{"formula": "La₂Pd₂Pb", "sg": "P4/mbm, #127", "xc": "r2SCAN with the coupling to phonons", "Sommerfeld coefficient γ in r2SCAN [mJ/(mol K²)]": 8.47}
{"formula": "Cu₂NiSn", "sg": "Pm, #6", "case": "+3% shear strain between [001] and [010]", "xc": "DFT (PBE)", "density of states within about 0.2 eV of the Fermi level [states/eV per atom]": 0.429}
{"formula": "SnAsPS", "sg": "Pmn2₁, #31", "xc": "HSE06 hybrid DFT", "theoretical band gap [eV]": 0.88}
{"formula": "Cd₂HgSe₃", "sg": "I-4m2, #119", "xc": "PET-OMAD-S (machine-learned potential)", "lowest optical phonon at the zone centre (negative if imaginary) [cm⁻¹]": 27.34}
{"formula": "Ti2NiB2", "sg": "Cmmm", "xc": "r2SCAN meta-GGA", "volume [Å³/atom]": 10.5}
{"formula": "Ta", "sg": "Im-3m", "case": "+1% biaxial strain in the (001) plane, other dimensions held", "xc": "PET-MAD-S 1.6 (machine-learned potential)", "energy relative to the unstrained cell [meV/atom]": 3.255, "mean in-plane stress, positive in tension [GPa]": 2.814}
{"formula": "RbCrH₂O", "sg": "Ama2, #40", "xc": "HSE06 hybrid DFT", "energy of formation [eV/atom]": -0.86}
{"formula": "Sr(OCN)₂", "sg": "Fdd2, #43", "xc": "r2SCAN meta-GGA", "density [g/cm³]": 2.81, "energy above competing phases [meV/atom]": 108, "cohesive energy [eV/atom]": 5.87}
{"formula": "rock-salt AgI", "xc": "PBE+D3(BJ)", "static permittivity": 16.3, "experiment": "AgI (zinc blende, F-43m): static permittivity = 7"}
{"formula": "CaF2-type NiSi₂", "case": "-0.8% biaxial strain in the (110) plane", "xc": "DFT (PBEsol)", "theoretical band gap [eV]": 0.00}
{"formula": "4H-SiC:Be ([Be] = 10^18 cm⁻³, growth temperature 1925 °C, anion share 1)", "xc": "HSE06 defect energies in mass action", "log10 of the solubility per cm³": 18.06, "supersaturation [eV]": -0.0155}
{"formula": "InBr", "sg": "Cmcm, #63", "case": "two-dimensional crystal, 2 layers", "xc": "DFT-LDA", "cleavage energy [J/m2]": 0.38}
{"formula": "Tl₃VF₆", "sg": "R-3m, #166", "xc": "r2SCAN+U", "energy of formation [eV/atom]": -2.47}
{"formula": "orthorhombic OsB2", "sg": "Pmmn", "xc": "r2SCAN meta-GGA", "density of states within about 0.4 eV of the Fermi level [states/eV per atom]": 0.199, "Drude plasma energy (mean over directions) [eV]": 4.600, "resistivity times mean free path, ρλ (mean over directions) [10⁻¹⁶ Ω m²]": 15.74}
{"formula": "BaIrBiF", "sg": "P4/nmm, #129", "xc": "r2SCAN meta-GGA", "density [g/cm³]": 9.94, "cohesive energy [eV/atom]": 4.80, "states at Fermi level [per eV per atom]": 0.398}
{"formula": "GeIBr", "sg": "Pmmn, #59", "xc": "r2SCAN+D4, averaged at 300 K", "mean hole mass [mₑ]": 0.38}
{"formula": "NaSbO", "sg": "P2₁/m, #11", "xc": "r2SCAN meta-GGA", "energy of formation [eV/atom]": -1.21}
{"formula": "PdZnF₆", "sg": "R-3, #148", "case": "on the lattice of PdCdF6", "xc": "HSE06@PBE", "theoretical band gap [eV]": 3.52}
{"formula": "CsNaCo₄As₄", "sg": "P4/mmm, #123", "xc": "r2SCAN meta-GGA", "spin polarisation of the current, negative for the minority spin [%]": 0.0, "lowest plasma frequency of any direction [eV]": 1.25, "highest plasma frequency of any direction [eV]": 3.68, "resistivity times mean free path [10⁻¹⁶ Ω m²]": 23.9, "resistivity times mean free path, along the best axis [10⁻¹⁶ Ω m²]": 16.8, "resistivity times mean free path, along the worst axis [10⁻¹⁶ Ω m²]": 152.3}
{"formula": "GaAl₂N₃", "sg": "P3m1, #156", "case": "-3% biaxial strain in the (0001) plane, other dimensions held", "xc": "DFT (PBE)", "energy relative to the unstrained cell [meV/atom]": 33.05, "mean in-plane stress, positive in tension [GPa]": -16.61}
{"formula": "MgZn₂Se₃", "sg": "P3m1, #156", "case": "Cd(Zn) (site 2 of 2), 1 in 8", "xc": "r2SCAN meta-GGA", "theoretical widest gap near the Fermi level [eV]": 2.010, "theoretical gap between filled and empty levels [eV]": 2.010}
{"formula": "PtAl₂", "sg": "I4/mmm, #139", "case": "Ag(Pt), under +1% of biaxial strain in the (001) plane, 1 in 8", "xc": "DFT (PBE)", "density of states within about 0.4 eV of the Fermi level [states/eV per atom]": 0.396}
{"formula": "α-MoO₃", "case": "two-dimensional crystal, 1 layer", "xc": "rev-vdW-DF2", "surface ionization energy [eV]": 8.68, "experiment": "MoO3 (Pnma): surface ionisation energy = 9.5 eV"}
{"formula": "Lu₃CuSiS₇", "sg": "P6₃, #173", "xc": "DD-r2SCANH with spin-orbit coupling", "theoretical band gap [eV]": 3.36}